{"compound": "beta-LiVO(PO₄)", "system": "(100) slab, O termination above O, 2 Li and O, from the bulk band edges", "method": "r2SCAN+U", "surface electron affinity (EA) [eV]": 4.6}
{"compound": "tetragonal Y₂BiO₂", "space_group": "I4/mmm", "method": "DFT-r2SCAN", "total magnetic moment per atom [Bohr magnetons per atom]": 0.0}